DFT results

Pb2BaBrF5 (space group P4/nmm) by r2SCAN shifted to the HSE06 gap + SOC -> long-wavelength limit of the optical refractive index n∞ 1.92, high-frequency dielectric constant 3.67, refractive index at 589 nm 1.97, Δn (long-wavelength limit) 0.044, optical anisotropy Δn (589 nm) 0.057, Abbe no. 22
SmBr2F (space group R3m) by r2SCAN+rVV10 shifted to the HSE06 gap -> long-wavelength limit of the optical refractive index n∞ 1.90, high-frequency dielectric constant 3.62, refractive index at 589 nm 1.94, Δn (long-wavelength limit) 0.008, optical anisotropy Δn (589 nm) 0.009, Abbe no. 33
BaCd2Sb2 (space group P-3m1) by r2SCAN+rVV10 shifted to the HSE06 gap -> long-wavelength limit of the optical refractive index n∞ 3.61, high-frequency dielectric constant 13.0, refractive index at 589 nm 4.78, Δn (long-wavelength limit) 0.258, optical anisotropy Δn (589 nm) 0.445, direct-transition absorption onset at α = 1 × 10⁴ cm⁻¹ 0.69 eV
MgAsSe3 (space group R-3) by r2SCAN+rVV10 shifted to the HSE06 gap -> long-wavelength limit of the optical refractive index n∞ 2.70, high-frequency dielectric constant 7.29, refractive index at 589 nm 3.02, Δn (long-wavelength limit) 0.437, optical anisotropy Δn (589 nm) 0.530, direct-transition absorption onset at α = 1 × 10⁴ cm⁻¹ 2.59 eV
UAg2Sb2S6 (space group C2/m) by r2SCAN shifted to the HSE06 gap -> long-wavelength limit of the optical refractive index n∞ 3.12, high-frequency dielectric constant 9.70, refractive index at 589 nm 3.87, Δn (long-wavelength limit) 0.569, optical anisotropy Δn (589 nm) 1.416, direct-transition absorption onset at α = 1 × 10⁴ cm⁻¹ 1.78 eV
ScAgS2 (space group R-3m) by r2SCAN shifted to the HSE06 gap -> long-wavelength limit of the optical refractive index n∞ 2.46, high-frequency dielectric constant 6.07, refractive index at 589 nm 2.65, Δn (long-wavelength limit) 0.146, optical anisotropy Δn (589 nm) 0.143, direct-transition absorption onset at α = 1 × 10⁴ cm⁻¹ 3.28 eV
SnZn2Se4 (space group I-4) by r2SCAN+rVV10 shifted to the HSE06 gap -> long-wavelength limit of the optical refractive index n∞ 2.67, high-frequency dielectric constant 7.11, refractive index at 589 nm 3.01, Δn (long-wavelength limit) 0.034, optical anisotropy Δn (589 nm) 0.129, direct-transition absorption onset at α = 1 × 10⁴ cm⁻¹ 1.82 eV
MoCoO4Cl (space group P4/nmm) by r2SCAN+U+rVV10 shifted to the HSE06 gap -> long-wavelength limit of the optical refractive index n∞ 2.11, high-frequency dielectric constant 4.46, refractive index at 589 nm 2.26, Δn (long-wavelength limit) 0.118, optical anisotropy Δn (589 nm) 0.157, Abbe no. 8.3
C18H18N2O6 (space group P-1) by r2SCAN+rVV10 shifted to the HSE06 gap -> long-wavelength limit of the optical refractive index n∞ 1.72, high-frequency dielectric constant 2.96, refractive index at 589 nm 1.76, Δn (long-wavelength limit) 0.325, optical anisotropy Δn (589 nm) 0.358, Abbe no. 27
NpY3Li4Se8 (space group R-3m) by r2SCAN shifted to the HSE06 gap -> long-wavelength limit of the optical refractive index n∞ 2.46, high-frequency dielectric constant 6.06, refractive index at 589 nm 2.71, Δn (long-wavelength limit) 0.178, optical anisotropy Δn (589 nm) 0.327, direct-transition absorption onset at α = 1 × 10⁴ cm⁻¹ 1.86 eV
Bi3CrO7 (space group C2221) by r2SCAN+U shifted to the HSE06 gap -> long-wavelength limit of the optical refractive index n∞ 3.79, high-frequency dielectric constant 14.4, refractive index at 589 nm 1.63, Δn (long-wavelength limit) 0.473, optical anisotropy Δn (589 nm) 0.143, direct-transition absorption onset at α = 1 × 10⁴ cm⁻¹ 0.66 eV
Li3SmAs2 (space group P-3m1) by r2SCAN shifted to the HSE06 gap -> long-wavelength limit of the optical refractive index n∞ 3.33, high-frequency dielectric constant 11.1, refractive index at 589 nm 3.85, Δn (long-wavelength limit) 0.013, optical anisotropy Δn (589 nm) 0.764, direct-transition absorption onset at α = 1 × 10⁴ cm⁻¹ 1.46 eV